## Im-3m Nb(110) on I41/amd LuVO4(110)
r2SCAN+rVV10 results
remark: this method failed a lab check: work of separation
ideal work of separation: 2.15 J m⁻²

## RbKTl₂I₄ (space group P2/m, no. 10)
HSE06 results
calculated direct band gap: 3.76 eV
bandgap calculated with spin–orbit coupling (SOC): 3.38 eV
calculated direct band gap with SOC: 3.38 eV

## Mg₆PtAu₂ (space group P6̄2m, no. 189)
r²SCAN results
DOS(EF): 0.31 per eV per atom

## HfVO₄ (space group C2/m, no. 12), T = 300 K
r2SCAN+U results
100 × F_cubic/F_harmonic at classical thermal displacements: 14
Γ_4ph as a percentage of Γ_total for heat-carrying phonons: 8
100 × κC/(κP + κC): 4

## BaZnGeO4 (space group P63)
r2SCAN shifted to the HSE06 gap results
ordinary refractive index at 589 nm: 1.78
nc(589 nm): 1.76

## C₁₈H₁₀N₂O₂S₂ (space group Cc, no. 9)
HSE06 results
calculated bandgap energy: 2.35 eV

## Cs4RbU3O12 (space group Im-3m)
r²SCAN results
electric field gradient Vzz at Cs: 7.22 ×10²¹ V/m²
Cs quadrupolar asymmetry parameter ηQ: 0.00
abs(CQ) for Cs: 0.599 MHz
highest pure quadrupole resonance frequency of cesium: 0.128 MHz
electric field gradient Vzz at Rb: 0.00 ×10²¹ V/m²

## Cs2LaTbS4 (space group P2/m)
r2SCAN+rVV10 results
remark: 4f levels left out
ΔE_hull: 12 meV atom⁻¹
density ρ: 4.70 g/cm3

## InVO4 (space group Cmcm), +0.75% shear strain between [010] and [001]
HSE06 results
min. optical phonon freq. at Γ (imag. as negative): 109.6 cm^-1

## TiTa₂VC₄ (space group P2/m, no. 10)
r2SCAN with spin–orbit coupling results
μ_orb of V (spins ∥ b): 0.002 μB
μ_orb of V (spins ∥ [0.07 0 1]): 0.001 μB

## (112̄0)-oriented Zr₂WVC₄ surface (space group R3m, no. 160), t_film = 4.7 Å
HSE12s results
work function Φ: 3.86 eV

## cyanospinel potassium mercuricyanide
SCAN results
lattice constant a: 12.739 angstrom
experiment: a = 12.79 Å (H1_1 (spinel type), diffraction)

## Ni₂RuMoRe₂O₁₁F (space group Amm2, no. 38)
r²SCAN results
density ρ: 7.56 g/cm3
formation energy ΔEcp relative to the most competing phases: 46 meV atom⁻¹
atomisation energy per atom: 5.46 eV atom⁻¹
density of states at the Fermi energy: 0.13 per eV per atom

## Ti3Nb13 (space group Amm2)
r²SCAN results
Fermi-level DOS projected onto Ti 3d orbitals (per eV per Ti atom): 1.84
Fermi-level DOS projected onto Nb 4d orbitals (per eV per Nb atom): 1.17

## Ti₅MoIr₆ (space group Immm, no. 71)
r²SCAN results
avg. Bader vol. (Ti): 8.7 Å^3
avg. Bader vol. (Mo): 14.4 Å^3
avg. Bader vol. (Ir): 20.0 Å^3

## RbZnInBr6 (space group P312)
PET-OMAD-S (machine-learned potential) results
Hill shear modulus: 6.96 GPa
VRH Young's modulus: 18.23 GPa
stiffness matrix element C11: 33.35 GPa
stiffness matrix element C12: 15.93 GPa
stiffness matrix element C13: 7.57 GPa
stiffness matrix element C33: 21.88 GPa

## Ba₂Fe₅Ge₄ (space group P1̄, no. 2)
r²SCAN results
avg. Bader vol. (Ba): 28.1 Å^3
avg. Bader vol. (Fe): 13.9 Å^3
avg. Bader vol. (Ge): 25.3 Å^3

## In₃GaBi₄ (space group P4̄3m, no. 215)
r²SCAN results
mean atomic volume: 36.9 A^3/atom

## AgPtAsS2 (space group Cmc21)
r2SCAN with spin–orbit coupling results
remark: The undoped crystal's own electrons and holes change the coefficient by 10 μV/K or more up to 10¹⁸ per cm³ at 300 K, up to 10¹⁹ at 600 K and up to 10²⁰ at 900 K, and the second set's often at heavier doping and lower temperature too. Those values, of which some even have their sign reversed, hang on the gap, and on giving electrons and holes the same relaxation time. r2SCAN usually makes a gap too narrow. HSE06 gives these bands a gap of 0.69 eV
intrinsic conductivity per unit relaxation time (σ/τ) at room temperature: 0.029 ×10¹⁸ per Ω m s
intrinsic conductivity per unit relaxation time (σ/τ) at T = 600 K: 0.63 ×10¹⁸ per Ω m s
intrinsic conductivity per unit relaxation time (σ/τ) at T = 900 K: 2.4 ×10¹⁸ per Ω m s

## Fe₅Si₂B (space group I4/mcm, no. 140)
r²SCAN results
bulk modulus (K): 187 GPa

## amorphous In₂O₃–ZnO (39.9 mol% In₂O₃, 60.1 mol% ZnO)
r2SCAN+rVV10 results
remark: a learned potential made the glass
electronic dielectric constant: 4.52
relative permittivity εr (static): 14.5

## NbSeS (space group P6₃mc, no. 186)
r2SCAN+rVV10 results
largest sphere-integrated spin magnetic moment: 0.44 μB
E(best non-AM order) − E(best AM order): -6.2 meV per magnetic atom

## TlHg₂TcCl₈ (space group P1̄, no. 2)
r2SCAN+rVV10 results
electron effective mass m* (in-plane): 2.0 m0
conduction-band density-of-states effective mass: 5.5 m0
effective density of states in the conduction band at room temperature: 3.3e+20 cm⁻³
separation between the lowest conduction band and the next one of the same spin: 0.26 eV
hole mass: 3.0 m0
mh* (∥ layers): 2.3 m0

## LiAsF₆ (lithium hexafluoroarsenate(V)) (space group R3̄, no. 148), germanium-for-arsenic substitution (GeAs)
HSE06 results
remark: further charges may be stable
(0/−1) CTL above the VBM: 1.97 eV
(0/−1) CTL below the CBM: 6.41 eV

## CaV₃O₅ (space group P2₁/m, no. 11)
HSE06 results
calculated bandgap energy: 1.37 eV

## SrCa2MnBr8 (space group P2/m)
r2SCAN+U+rVV10 results
energy offset ΔE to the next same-spin valence band: 0.05 eV

## SrCaB₁₂ (space group P4/mmm, no. 123)
r²SCAN results
ΔHf: -0.50 eV atom⁻¹

## NbPd₂ (space group I4/mmm, no. 139)
r²SCAN results
number of electrons in occupied 4d states per Nb atom: 4.0
barycentre of the filled part of the Nb 4d band referenced to the Fermi energy: -2.91 eV
number of electrons in occupied 4d states per Pd atom: 9.2
barycentre of the filled part of the Pd 4d band referenced to the Fermi energy: -3.65 eV

## Nb₂₁S₈ (space group I4/m, no. 87)
r²SCAN results
average on-site IFC (Nb): 178 N/m
average on-site IFC (S): 200 N/m

## Cs₂CO₃ (dicesium carbonate) (space group Pnma, no. 62)
r²SCAN results
bulk modulus −V(∂P/∂V): 22.8 GPa

## PmB₄ (space group P4/mbm, no. 127)
r²SCAN results
elastic shear modulus: 160 GPa
Young's modulus: 371 GPa

## Ga₄N₂PSb (space group Cm, no. 8)
r²SCAN results
min. optical phonon freq. at Γ (imag. as negative): 73.60 cm^-1